Calculated properties

- ordered Rb0.75Li0.25Br in Pmmn, orthorhombic: r2SCAN+rVV10 conventional cell volume 564.0 Å³, number of atoms in the cell 16
- MgZnNa4Si2Se8 in Amm2: r²SCAN conventional cell volume 852.5 Å³, number of atoms in the cell 32
- CsTlCa2F6 in Fm-3m, cubic: HSE06 conventional cell volume 736.4 Å³, number of formula units Z 4
- Ba2Nb4O6N in I4/mmm: r²SCAN conventional cell volume 377.5 Å³, number of atoms in the cell 26
- Ag3TlGa2S6 in I-4, tetragonal: r²SCAN conventional cell volume 1098 Å³, number of atoms in the cell 48, volume per atom 22.88 Å³
- Mn2Fe3Ga3 in Pmmm, orthorhombic: PBEsol conventional cell volume (Z = 1) 97.24 Å³
- LiLaRuH6 in F-43m, cubic: PBE conventional cell volume (36 atoms) 369.7 Å³
- Fe3Co2Ni in P4/mmm, tetragonal: PBEsol conventional cell volume (6 atoms) 66.61 Å³
- Hg3SnSeTe3 in R3m, rhombohedral: LDA conventional cell volume (hexagonal axes) 617.8 Å³, number of formula units Z 3
- Sc3HfZn4 in P4/mmm, tetragonal: r2SCAN+SOC conventional cell volume 145.8 Å³, number of formula units Z 1
- Ni5Ga2SiB2 in P4/mbm, tetragonal: r²SCAN conventional cell volume (20 atoms) 205.6 Å³
- HfSi3O8 in P3: PBE (remark: doubtful) conventional cell volume (Z = 1) 225.6 Å³
- CaMgC3 in Pmn21, orthorhombic: PET-MAD-S 1.6 (machine-learned potential) conventional cell volume (10 atoms) 146.3 Å³
- Cs2AgYF6 in Fm-3m, cubic: SevenNet-l3i5 (machine-learned potential) conventional cell volume (40 atoms) 829.8 Å³
- Na2PdC2 in P-3m1: r2SCAN+rVV10 conventional cell volume (5 atoms) 88.00 Å³
- Ti2AgAuZn4 in P4/mmm: PBEsol conventional cell volume 122.0 Å³, number of atoms in the cell 8, volume per atom 15.25 Å³
- FeCoP2 in Pmn21: r²SCAN conventional cell volume (8 atoms) 89.20 Å³
- Na2VF6 in C2/m: r2SCAN+U conventional cell volume 226.1 Å³, number of formula units Z 2
- TaSn3S5Te3 in Pm, monoclinic: optB88-vdW conventional cell volume 334.5 Å³, number of atoms in the cell 12
- HfCu2Si2 in I4/mmm: r²SCAN conventional cell volume (10 atoms) 140.2 Å³
- HfS2 in Pca21, orthorhombic: MACE-MPA-0 (machine-learned potential) conventional cell volume (Z = 4) 237.9 Å³
- Cd2GeAs4 in Pnma: r2SCAN+rVV10 conventional cell volume 680.4 Å³, number of atoms in the cell 28, volume per atom 24.30 Å³
- Pb6SiO8 in F-43m: MACE-MPA-0 (machine-learned potential) conventional cell volume (Z = 4) 1263 Å³
- Ti4Ru in R-3m, rhombohedral: PBEsol conventional cell volume (hexagonal axes, 15 atoms) 231.2 Å³, volume per atom 15.41 Å³
- KScO2 in P63/mmc, hexagonal: HSE06 conventional cell volume 109.2 Å³, number of atoms in the cell 8, volume per atom 13.65 Å³
- ordered Ga0.5Al0.5Sb in Cm, monoclinic: r²SCAN conventional cell volume 233.8 Å³, number of atoms in the cell 8
- SrNi2As2 in P4/nmm, tetragonal: SevenNet-l3i5 (machine-learned potential) conventional cell volume (Z = 2) 176.3 Å³, volume per atom 17.63 Å³
- Cs2SnBrClI4 in I4mm: LDA conventional cell volume (18 atoms) 642.4 Å³
- Sc2Au4Zn3 in C2/m, monoclinic: r²SCAN conventional cell volume (18 atoms) 314.3 Å³
- alpha-Mg: r2SCAN+rVV10 conventional cell volume 44.68 Å³, number of atoms in the cell 2, volume per atom 22.34 Å³
- La2Pt4Al3 in Cmce, orthorhombic: r²SCAN conventional cell volume (Z = 4) 686.9 Å³
- Tm3Ni7B2 in P63/mmc, hexagonal: r²SCAN conventional cell volume 303.8 Å³, number of formula units Z 2, volume per atom 12.66 Å³